Computed values

Calculations on an isolated Sn solute atom in Cu₂₄Al₇Sn (Pm-3m, No. 221) with r2SCAN meta-GGA yield a dopant solution energy of 0.61 eV, a dopant ΔH_sol at saturation of 0.61 eV, a change in supercell volume induced by a single dopant atom of 7.8 Å3 and an E_b (solute–vacancy) of 0.26 eV.
With r2SCAN meta-GGA, we obtain for an isolated Cr solute atom in W₇Mo₂₄Cr (Fm-3m, No. 225) (remark: with the Cr on Mo) a dopant solution energy of 0.60 eV, a dopant ΔH_sol at saturation of 0.60 eV, a change in supercell volume induced by a single dopant atom of -3.8 Å3 and an E_b (solute–vacancy) of 0.04 eV.